Calculated properties

r2SCAN gives monoclinic Y₃Pt₄Ge₂ (space group C2/m) a permittivity at 633 nm (ε1) of -3.8 and a permittivity at 633 nm (ε2) of 12.

r2SCAN gives orthorhombic La₂ZnSi (space group Imm2) a permittivity at 633 nm (ε1) of -2.5 and a permittivity at 633 nm (ε2) of 26.

r2SCAN predicts that tetragonal NiAu (space group P4/nmm) has a permittivity at 633 nm (ε1) of -15 and a permittivity at 633 nm (ε2) of 15.

r2SCAN gives tetragonal CaPd₄Si₄ (space group P4₂/nmc) a permittivity at 633 nm (ε1) of 2.0 and a permittivity at 633 nm (ε2) of 22.

r2SCAN gives orthorhombic Sm₂Ni₃Si₅ (space group Ibam) a permittivity at 633 nm (ε1) of 3.8 and a permittivity at 633 nm (ε2) of 18.

r2SCAN predicts that CrMnRuSb (space group F-43m) has a permittivity at 633 nm (ε1) of 14 and a permittivity at 633 nm (ε2) of 18.

r2SCAN gives orthorhombic MgHf₃In₄ (space group Pmna) a permittivity at 633 nm (ε1) of 2.3 and a permittivity at 633 nm (ε2) of 24.

r2SCAN+rVV10 predicts that monoclinic BaSbP (space group P2₁/m) has a permittivity at 633 nm (ε1) of -3.9 and a permittivity at 633 nm (ε2) of 12.

r2SCAN gives cubic Pt₇Ga (space group Fm3̄m) a permittivity at 633 nm (ε1) of -14 and a permittivity at 633 nm (ε2) of 21.

r2SCAN gives orthorhombic BaLa₂ScO₅ (space group Immm) a permittivity at 633 nm (ε1) of 3.2 and a permittivity at 633 nm (ε2) of 1.8.

r2SCAN gives tetragonal Y₂RuIr₃Si₄ (space group P4̄m2) a permittivity at 633 nm (ε1) of 1.2 and a permittivity at 633 nm (ε2) of 16.

r2SCAN+rVV10 predicts that trigonal Cs₃Ag₂PdCl₉ (space group P3̄m1) has a permittivity at 633 nm (ε1) of -1.1 and a permittivity at 633 nm (ε2) of 3.2.